{"compound": "CClF3", "space_group": "#36", "method": "HSE06 hybrid DFT", "total magnetic moment per atom [μB/atom]": 0.00}
{"compound": "NASICON-type AgO12P3Ti2", "method": "r2SCAN+rVV10", "total magnetic moment per atom [μB/atom]": 0.00}
{"compound": "BO4Ta", "space_group": "#88", "method": "PBE0", "total magnetic moment per atom [μB/atom]": 0.00}
{"compound": "TlSc(SO4)2", "space_group": "P-3m1", "method": "r2SCAN+rVV10", "total magnetic moment per atom [μB/atom]": 0.00}
{"compound": "HfI6Li2", "space_group": "#162", "method": "r2SCAN+rVV10", "total magnetic moment per atom [μB/atom]": 0.00}
{"compound": "BrHeLi", "space_group": "#186", "method": "r2SCAN+rVV10", "total magnetic moment per atom [μB/atom]": 0.00}
{"compound": "HKNa2Se2", "space_group": "#186", "method": "r2SCAN meta-GGA", "total magnetic moment per atom [μB/atom]": 0.00}
{"compound": "Ge2Li", "space_group": "#63", "method": "r2SCAN meta-GGA", "total magnetic moment per atom [μB/atom]": 0.00}